Computed values

amorphous As32In5Se63
functional: r2SCAN+rVV10
remark: a learned potential made the glass
harmonic heat capacity at 500 K: 0.308 J/(g K)
harmonic heat capacity at 600 K: 0.310 J/(g K)

melt-quenched amorphous Si40.7O14.8N44.4
functional: r2SCAN+rVV10
remark: a learned potential made the glass
harmonic heat capacity at 500 K: 0.957 J/(g K)
harmonic heat capacity at 600 K: 1.03 J/(g K)

amorphous Al60Hf31Ta9 oxide
functional: r2SCAN+rVV10
remark: a learned potential made the glass
harmonic heat capacity at 100 K: 0.143 J/(g K)
harmonic heat capacity at 150 K: 0.230 J/(g K)
harmonic heat capacity at 200 K: 0.304 J/(g K)
harmonic heat capacity at 250 K: 0.363 J/(g K)
harmonic heat capacity at 300 K: 0.409 J/(g K)
harmonic heat capacity at 400 K: 0.470 J/(g K)

melt-quenched amorphous ITO (In:Sn = 64:36)
functional: r2SCAN+rVV10
remark: a learned potential made the glass
harmonic heat capacity at 500 K: 0.422 J/(g K)
harmonic heat capacity at 600 K: 0.435 J/(g K)